Q: What does r2SCAN meta-GGA give for Ta2SrO6 (P4/mmm)?
A: The bulk modulus is 217 GPa.

Q: What does r²SCAN+rVV10 with HSE06 band edges give for tetragonal AgAlTe2(110) on top of tetragonal AgInSe2(110) (remark: not checked against measurements)?
A: The valence offset (film less substrate) is 0.35 eV and the conduction offset (film less substrate) is 1.43 eV.

Q: What does r²SCAN+U give for BaCo2(PO4)2·H2O (C2) (remark: without LO-TO splitting)?
A: The highest zone-center phonon is 3671 cm⁻¹.

Q: What does r2SCAN meta-GGA give for In6ZrMg (P4/mmm)?
A: The formation energy is -0.2 eV per atom.

Task: estimate the PBE0 result for In3AlPAs3 (Cm).
Answer: volume 26 Å³ per atom

Q: What does r2SCAN meta-GGA give for a (100)-oriented ZnSc3N surface (Imma)?
A: The surface energy is 1.8 J/m².

Task: estimate the r2SCAN meta-GGA result for LaPdGa2Al (I-4m2).
Answer: volume 20 Å³ per atom

Task: estimate the r2SCAN meta-GGA result for SrLaB12 (Fm-3m).
Answer: states at the Fermi level 0.073 per eV per atom

Task: estimate the r²SCAN+rVV10 result for IrTlBr6 (C2/m).
Answer: mean Bader charge (Tl) 1.04 e, mean Bader charge (Ir) 0.73 e and mean Bader charge (Br) -0.29 e

Task: estimate the r²SCAN+rVV10 and r²SCAN result for 3R-MoSe2.
Answer: electron Frohlich coupling 0.026, electron polaron binding 0.94 meV, electron polaron mass 0.63 m_e, hole Frohlich coupling 0.031, hole polaron binding 1.1 meV and hole polaron mass 0.92 m_e

Q: What does r²SCAN, intrinsic part, bands filled at 300 K give for Co4Ca3Si4 (I-43m)?
A: The spin Hall conductivity in r2SCAN with the spin along its own flow is 0 ħ/e S/cm and the spin Hall conductivity in r2SCAN is 301 ħ/e S/cm.

Q: What does r2SCAN meta-GGA give for In2Rh4Ba3 (C2/m)?
A: The formation energy is -0.4 eV per atom.

Q: What does evGW0 give for K2Hg3Sn2S8 (Aea2) (on the r2SCAN+rVV10 structure)?
A: The calculated least direct gap is 3.41 eV.

Task: estimate the r2SCAN meta-GGA result for the O(1s) photoemission peak of TiSc3O6 (P-1) (reference: IrO2, in space group 136).
Answer: initial state part of the shift -0.14 eV

Task: estimate the r²SCAN + SOC result for Sn2MnS4 (Imma).
Answer: spin magnetisation 0.32 T

Task: estimate the HSE06 hybrid DFT result for Pt2W2Se5Te3 (P3m1) (remark: doubtful: it includes the strain energy of another functional's geometry).
Answer: formation energy -0.2 eV per atom

Task: estimate the r2SCAN meta-GGA result for ZnIrNiTi (F-43m).
Answer: nearest neighbours (Ni–Zn) 2.59 Å, nearest neighbours (Ti–Ir) 2.59 Å and nearest neighbours (Ti–Ni) 2.59 Å

Q: What does r2SCAN meta-GGA give for Al2AuSc2 (P4/mbm)?
A: The permittivity at 633 nm (ε1) is 4.1 and the permittivity at 633 nm (ε2) is 20.

Q: What does r2SCAN meta-GGA give for Y2GaSi2 (P4/mbm)?
A: The unscreened plasma energy of free electrons is 3.94 eV, the least unscreened plasma energy over polarisations is 3.66 eV, the lowest plasmon is 14.95 eV, the sunlight absorbed by an opaque piece is 44 %, the daylight through a 10 nm film is 17 % and the width of hyperbolic range is 0.00 eV.

Task: estimate the HSE06 hybrid DFT result for MnCaRb2F6 (Fm-3m).
Answer: calculated band gap 5.2 eV

Q: What does r²SCAN with independent particles and G0W0's gap, at long wavelengths give for AgSbSiO5 (Pnna) (gap: G0W0, wavelength: 589, thickness: 500)?
A: The long-wave refractive index by independent particles is 1.708 and the long-wave birefringence by independent particles is 0.024.

Task: estimate the r²SCAN shifted to the HSE06 gap result for MoSrON2 (P21/c).
Answer: refractive index at long wavelengths 2.81, electronic permittivity 7.89, refractive index at 589 nm 3.14, birefringence at long wavelengths 0.123, birefringence at 589 nm 0.125 and onset of direct absorption at 1 per μm 1.77 eV

Q: What does r²SCAN+rVV10 give for Y2Ge2SCl (P4/nmm)?
A: The magnetic moment is 0.0 μB per atom.

Q: What does r2SCAN meta-GGA give for Al8Mg3 (C2/m)?
A: The elastic constant (C11) is 116 GPa, the elastic constant (C12) is 54.4 GPa, the elastic constant (C13) is 42.1 GPa, the elastic constant (C22) is 110 GPa, the elastic constant (C23) is 57.1 GPa and the elastic constant (C33) is 117 GPa.